[DFT-LDA] Cu2Cd2Ca3As4 (P-3m1): unit cell volume = 225.0 Å³, number of formula units Z = 1, volume per atom = 20.46 Å³
[DFT-LDA] Heusler AlHfNi2: unit cell volume (16 atoms) = 211.8 Å³
[DFT (r2SCAN)] TiSiP2 (Pm): unit cell volume = 60.42 Å³, number of formula units Z = 1
[DFT (r2SCAN)] Ti5La4Sr2O18 (R-3): unit cell volume (hexagonal axes) = 1059 Å³, number of atoms in the cell = 87
[DFT (r2SCAN)] AuSiP (R3m): unit cell volume (hexagonal axes) = 182.9 Å³, number of atoms in the cell = 9, volume per atom = 20.32 Å³
[AM05] Hg5CdTe6 (Pm): unit cell volume = 420.2 Å³, number of atoms in the cell = 12
[DFT (PBEsol)] V2OF4 (C2/c): unit cell volume = 323.6 Å³, number of formula units Z = 4
[DFT (PBEsol)] antiperovskite Mg3NSb: unit cell volume (Z = 1) = 81.73 Å³
[r²SCAN0] Rb2Zn3Se4O12 (P2_1/c): unit cell volume = 1467 Å³, number of atoms in the cell = 84
[PET-OMat-S (machine-learned potential)] ordered LaSe0.25S0.75 (Pm-3m): unit cell volume = 209.3 Å³, number of atoms in the cell = 8, volume per atom = 26.16 Å³
[rVV10] vanadium(III) oxychloride (Pmmn): unit cell volume (6 atoms) = 98.16 Å³
[DFT (r2SCAN)] Sn3C2Ge (P3m1): unit cell volume (6 atoms) = 119.0 Å³
[DFT (PBEsol)] InBPSb (P-4m2): unit cell volume = 163.8 Å³, number of atoms in the cell = 8
[DFT (PBEsol)] Si6CSn4Ge (P1): unit cell volume = 266.8 Å³, number of atoms in the cell = 12
[hybrid DFT (HSE06)] ThCs2I6 (P-3m1): unit cell volume (9 atoms) = 460.0 Å³
[r²SCAN+rVV10] TlKGeTe5 (I4/mcm): unit cell volume (Z = 4) = 1057 Å³
[PET-OMat-S (machine-learned potential)] Sn2FeZr3Hf3 (P-62m): unit cell volume = 189.7 Å³, number of atoms in the cell = 9, volume per atom = 21.08 Å³
[revPBE] Ga2EuSe4 (Fddd): unit cell volume (224 atoms) = 6319 Å³
[r²SCAN+U] Cu3BiK2F12 (C2/m): unit cell volume (36 atoms) = 516.2 Å³
[DFT (r2SCAN)] Cu6Dy4S9 (P-3m1): unit cell volume = 734.2 Å³, number of formula units Z = 2
[DFT (r2SCAN)] KAg3Mn(CN)6 (P312): unit cell volume = 324.7 Å³, number of formula units Z = 1
[PET-MAD-S 1.6 (machine-learned potential)] Rb2MgI4 (I4/mmm): unit cell volume (Z = 2) = 615.9 Å³, volume per atom = 43.99 Å³
[EAM (force field)] Cu3NiCo2 (P3m1): unit cell volume (6 atoms) = 69.04 Å³
[EAM (force field)] Pd3Ta (P2_1/m): unit cell volume = 255.3 Å³, number of formula units Z = 4